1. ScAgCs$_2$F$_6$ [Fm-3m, cubic]: r2SCAN total magnetic moment 0.00 μB per formula unit
2. TaNbC [P3m1]: revTPSS total magnetic moment 0.00 μB per formula unit